Calculated properties

1. WPd2NiGe2 in P-4m2: PET-OMat-S (machine-learned potential) volume of the unit cell (6 atoms) 91.19 Å³, volume per atom 15.20 Å³
2. Li<sub>3</sub>Al<sub>2</sub>O<sub>4</sub> in P-3m1, trigonal: DFT-r2SCAN volume of the conventional unit cell 164.9 Å³, number of atoms in the cell 18, volume per atom 9.160 Å³